DFT results

formula; symmetry; functional; remark; result
LiPtIn2; Fm-3m; SCAN; -; "volume of the unit cell (Z = 4) 270.9 Å³; volume per atom 16.93 Å³"
F2OPu2S; P-4m2, no. 115; r2SCAN; -; "cell volume (6 atoms) 104.9 Å³; volume per atom 17.49 Å³"
C2HfN2Zr3; Cmmm, no. 65; PBE; -; "unit cell volume 199.7 Å³; number of atoms in the cell 16; volume per atom 12.48 Å³"
CaMgP2Ra; Cmc21, no. 36; r2SCAN+rVV10; -; "cell volume 542.0 Å³; number of atoms in the cell 20; volume per atom 27.10 Å³"
Hf3Si8V; C222, no. 21; PET-OMat-S (machine-learned potential); -; volume of the conventional unit cell (24 atoms) 368.6 Å³
Cu2O6PbW; Pbca, no. 61; r2SCAN+U; -; "cell volume V 1126 Å³; number of atoms in the cell 80"
BiCuSn; R-3m, no. 166; HISS; doubtful: it relaxed to a cell whose proportions differ from the given one's by over 8%; cell volume V (hexagonal axes, Z = 6) 443.3 Å³
NbMoCo6; P-6m2; PBE; -; "unit cell volume 94.28 Å³; number of atoms in the cell 8"